DFT results

Compound & Space group & System & Theory & Remark & Result \\
\hline
C$_8$H$_8$Sb$_2$Se$_2$ & C2/c & at p = 3 GPa & rVV10 & - & density 3.497 g/cm³; mean distance to the nearest neighbour 1.375 Å; mean distance from the Sb site to its first shell of neighbours 2.239 Å \\
amorphous Fe-Cr-B (20 at.% Cr and 18 at.% B, balance Fe) & - & - & r2SCAN & a learned potential made the glass & density 7.134 g/cm³; mean coordination 12.32; mean bond length 2.509 Å; formation energy 0.134 eV/atom \\
NaBiTeS & P4/nmm & - & r²SCAN+rVV10 & - & density 5.61 g/cm³; energy above competing phases 73 meV/atom; cohesive energy 3.01 eV/atom \\
ZnScNb2N5 & Cm & - & r2SCAN & - & density 5.57 g/cm³; energy above competing phases 120 meV/atom; cohesive energy 5.78 eV/atom \\